Task: estimate the r²SCAN result for rhombohedral Bi2ZnZrO6 in #146.
Answer: formation energy -2.02 eV per atom

Task: estimate the r2SCAN+rVV10 shifted to the HSE06 gap result for ScSeCl in P42/mmc.
Answer: refractive index at 589 nm (across c) 2.38 and refractive index at 589 nm (along c) 2.81

Task: estimate the vdW-DF-cx result for Co2Ni3 in I4/mmm (remark: doubtful: it includes the strain energy of another functional's geometry).
Answer: formation energy 0.00 eV per atom

Task: estimate the HSE06 + SOC result for electron transport in cubic strontium magnesium tungstate.
Answer: Seebeck coefficient at 600 K (doping 1e+18 per cm³) -777 μV/K, Seebeck coefficient at 600 K (doping 1e+19 per cm³) -578 μV/K, Seebeck coefficient at 600 K (doping 1e+20 per cm³) -380 μV/K and Seebeck coefficient at 600 K (doping 1e+21 per cm³) -183 μV/K

Task: estimate the r²SCAN result for orthorhombic SrPt2Sn4 in #62.
Answer: formation energy -0.62 eV per atom

Q: What does r²SCAN give for rhombohedral Zr2Pt2Zn15 in #166?
A: The states at the Fermi level per eV per atom of its element (Zr 4d) is 1.08, the states at the Fermi level per eV per atom of its element (Pt 5d) is 0.23 and the states at the Fermi level per eV per atom of its element (Zn 3d) is 0.008.

Q: What does GLLB-SC give for tetragonal ZnGaAlS4 in #82 (at 1 gigapascals)?
A: The hole mass (harmonic mean over directions) is 0.571 m_e.

Task: estimate the HSE result for monoclinic Cs3TbAc2Se6 in #12 (remark: 4f levels left out).
Answer: calculated least direct gap 3.20 eV, calculated band gap with spin-orbit coupling 2.82 eV and calculated least direct gap with spin-orbit coupling 3.07 eV

Task: estimate the r²SCAN result for Co3Ga2Al2 in R-3m.
Answer: elastic constant (C11) 272 GPa, elastic constant (C12) 80.5 GPa, elastic constant (C13) 53.3 GPa, elastic constant (C33) 290 GPa, elastic constant (C44) 54.6 GPa and elastic constant (C14) -9.2 GPa

Task: estimate the r²SCAN result for monoclinic CsCuRuF6 in #15.
Answer: electrons per atom (filled shells, Cs 5p) 6.0, band centre from the valence band top (filled shells, Cs 5p) -8.10 eV, electrons per atom (filled shells, Cu 3d) 9.2, band centre from the valence band top (filled shells, Cu 3d) -2.60 eV, electrons per atom (filled shells, Ru 4d) 6.0 and band centre from the valence band top (filled shells, Ru 4d) -2.55 eV

Q: What does r2SCAN+D3(BJ)-ATM give for trigonal Sc2GaAl3P6 in #157?
A: The mean electronic relative permittivity is 8.135 and the long-wavelength refractive index (mean over directions) is 2.852.

Q: What does r2SCAN with HSE06's shift give for amorphous indium-germanium-tellurium (19 at.% In, 27 at.% Ge and 54 at.% Te) (remark: a learned potential made the glass)?
A: The refractive index at 1550 nm is 4.301.

Q: What does r²SCAN give for monoclinic Ba2Rh3O8 in #12?
A: The mean Bader basin volume (Ba) is 25.2 Å³, the mean Bader basin volume (Rh) is 11.7 Å³ and the mean Bader basin volume (O) is 13.3 Å³.

Q: What does r²SCAN give for rocksalt gadolinium phosphide?
A: The mean on site force constant (Gd) is 126 N/m and the mean on site force constant (P) is 117 N/m.

Task: estimate the r2SCAN+D3(BJ) result for an isolated sheet of orthorhombic gold difluoride in #64 (thickness of 4 layers).
Answer: cleavage energy 0.43 J/m²

Q: What does r2SCAN + SOC give for electrons in wurtzite ZnSe in P63mc?
A: The Seebeck coefficient at 900 K (doping 1e+18 per cm³) is -380 μV/K, the Seebeck coefficient at 900 K (doping 1e+19 per cm³) is -194 μV/K and the Seebeck coefficient at 900 K (doping 1e+20 per cm³) is -66 μV/K.

Task: estimate the r2SCAN with HSE06's shift result for amorphous Si30.9Ba8.2Mg3.9O23.4N33.7 (remark: a learned potential made the glass).
Answer: calculated Tauc gap 4.366 eV and refractive index at 633 nm 1.836

Q: What does r2SCAN+rVV10 give for triclinic C12H12F6N4Si in #2?
A: The bulk over shear modulus is 3.12, the longitudinal sound speed is 4.63 km/s, the transverse sound speed is 2.20 km/s, the mean sound speed is 2.47 km/s, the Debye temperature is 355 K and the minimum lattice thermal conductivity is 1.2 W/(m K).

Task: estimate the vdW-DF3-opt1 result for hexagonal nickel carbide in #182.
Answer: density of states within about 0.4 eV of the Fermi level 0.672 states/eV per atom

Q: What does r²SCAN give for orthorhombic CaRhSn2 in #63?
A: The electrons per atom (filled shells, Rh 4d) is 8.6, the band centre from the Fermi level (filled shells, Rh 4d) is -2.49 eV, the electrons per atom (filled shells, Sn 5s) is 1.5, the band centre from the Fermi level (filled shells, Sn 5s) is -7.70 eV, the electrons per atom (filled shells, Sn 5p) is 2.9 and the band centre from the Fermi level (filled shells, Sn 5p) is -3.07 eV.

Task: estimate the r²SCAN result for tetragonal Sc2HfP2 in #127.
Answer: bulk modulus 114 GPa

Q: What does HSE give for N replacing O in amorphous SrTiO3 (site-averaged, EF − E_VBM = 0, reservoirs: N2 molecules and O2 molecules) (remark: this method failed its lab check; a learned potential made the glass)?
A: The formation energy (charge +1) is 2.71 eV, the formation energy (charge 0) is 5.34 eV and the formation energy (charge -1) is 7.38 eV.

Task: estimate the HSE06 + SOC result for tetragonal RhIn3 in #136.
Answer: undoped conductivity over relaxation time (a, 300 K) 140 ×10¹⁸ per Ω m s, undoped conductivity over relaxation time (a, 600 K) 140 ×10¹⁸ per Ω m s, undoped conductivity over relaxation time (a, 900 K) 140 ×10¹⁸ per Ω m s, undoped conductivity over relaxation time (c, 300 K) 190 ×10¹⁸ per Ω m s, undoped conductivity over relaxation time (c, 600 K) 190 ×10¹⁸ per Ω m s and undoped conductivity over relaxation time (c, 900 K) 180 ×10¹⁸ per Ω m s

Q: What does r²SCAN give for the (011) surface of PdTi15Sn4O40 in P-1?
A: The surface energy is 1.10 J/m².

Task: estimate the HSE result for monoclinic NbSnSSe3 in #8.
Answer: calculated band gap 0.00 eV

Task: estimate the r²SCAN result for the orthorhombic EuCu(101) surface in #62 (Eu-terminated, with Eu and Cu beneath).
Answer: tensile surface stress averaged over directions 0.8 N/m

Q: What does r2SCAN+rVV10 give for amorphous germanium-antimony-tellurium-selenium (6 at.% Ge, 30 at.% Sb, 7 at.% Te and 57 at.% Se) (remark: a learned potential made the glass)?
A: The density is 5.034 g/cm³, the Young's modulus is 16.605 GPa, the mean coordination is 2.527, the mean bond length is 2.603 Å and the formation energy is -0.168 eV/atom.

Q: What does LDA give for the rhombohedral Ag4Cu3Al(11-20) surface in #160 (thickness t = 5.6 Å)?
A: The work function is 4.32 eV.

Task: estimate the r²SCAN result for monoclinic Ba3AgGa in #12.
Answer: resistivity times mean free path along worst axis 87.0 ×10⁻¹⁶ Ω m² and spin polarisation of current 6 %

Task: estimate the r²SCAN result for rhombohedral La2Pd6B in #166.
Answer: absorption of a small sphere in water (400 to 700 nm) 14 μm²/μm³ and absorption of a small sphere in water (700 to 1350 nm) 5.4 μm²/μm³

Q: What does r²SCAN give for tetragonal Y2IrSn in #123?
A: The unscreened plasma energy of free electrons is 4.93 eV, the least unscreened plasma energy over polarisations is 4.46 eV, the lowest plasmon is 12.76 eV, the plasmonic quality −ε1/ε2 at 633 nm is 0.14, the sunlight absorbed by an opaque piece is 42 % and the daylight through a 10 nm film is 27 %.

Q: What does r2SCAN + SOC give for IrGa3 in P42/mnm (remark: The undoped crystal's own electrons and holes change the coefficient by 10 μV/K or more up to 10²⁰ per cm³ at 300 K, up to 10²⁰ at 600 K and up to 10²¹ at 900 K, and the second set's often at heavier doping and lower temperature too. Those values, of which some even have their sign reversed, hang on the gap, and on giving electrons and holes the same relaxation time. HSE06 gives these bands no gap)?
A: The undoped Seebeck coefficient with scattering by density of states (300 K) is -76 μV/K, the undoped Seebeck coefficient with scattering by density of states (600 K) is -58 μV/K and the undoped Seebeck coefficient with scattering by density of states (900 K) is -57 μV/K.